First-principles data

Calculations on CdI2-type SiS2 (P-3m1) with r2SCAN+rVV10 yield a magnetic moment of 0.00 μ_B/atom. With r2SCAN with HSE06 band edges, we obtain for Dy vacancy in Sr2DyNbO6 (P21/c) (in the growth that favours it most) a defect formation energy at the valence band maximum (q = +1) of 2.86 eV, a defect formation energy at the valence band maximum (q = 0) of 4.47 eV and a defect formation energy at the valence band maximum (q = -3) of 8.88 eV. Calculations on Ga3RhSr2 (P6_3/mmc) with DFT (r2SCAN) yield an elastic stiffness C11 of 87.3 GPa, an elastic stiffness C12 of 23.6 GPa, an elastic stiffness C13 of 44.7 GPa, an elastic stiffness C33 of 154 GPa and an elastic stiffness C44 of 47.3 GPa. Calculations on an oxygen vacancy in GaNbO4 (C2/m) (Wyckoff site 4i, x = 0.14, y = 0, z = 0.02) with r2SCAN with HSE06 band edges yield a (2+/0) CTL above the VBM of 3.40 eV, a (2+/0) CTL below the CBM of 1.72 eV and a (0/1-) CTL above the VBM of 4.07 eV. Calculations on Cu2HgS3SeSn (Cm) (at a temperature of 300 K) with DFT (r2SCAN) yield a frequency below which phonons contribute 50% of κL in 100 nm grains of 35 cm⁻¹ and a frequency below which phonons contribute 90% of κL in 100 nm grains of 95 cm⁻¹. With hybrid DFT (HSE06), we obtain for gallium-site beryllium next to nitrogen-site phosphorus in α-GaN (remark: Be_Ga–P_N can rearrange into a lower defect) a metastable (4+/3+) CTL above the VBM of 0.11 eV, a metastable (4+/3+) CTL below the CBM of 3.09 eV, a metastable (3+/2+) CTL above the VBM of 0.46 eV, a metastable (3+/2+) CTL below the CBM of 2.73 eV, a metastable (2+/1+) CTL above the VBM of 0.27 eV and a metastable (2+/1+) CTL below the CBM of 2.93 eV. Calculations on O3PdSr2 (Immm) with DFT (r2SCAN) yield a B/G ratio of 1.74, a speed of longitudinal sound waves of 5.66 km/s, a speed of sound (transverse waves) of 3.23 km/s, a mean sound speed of 3.59 km/s, a TD of 432 K and a minimum phonon thermal conductivity of 1.1 W m-1 K-1. With DFT (r2SCAN), we obtain for Pd2ScO4 (I41/a) a per-atom electron population of the occupied Pd(4d) states of 8.4, a normalized first moment of the occupied Pd 4d projected density of states about EF of -3.03 eV, a per-atom electron population of the occupied Sc(3d) states of 1.1, a normalized first moment of the occupied Sc 3d projected density of states about EF of -3.53 eV, a per-atom electron population of the occupied O(2p) states of 4.9 and a normalized first moment of the occupied O 2p projected density of states about EF of -3.53 eV.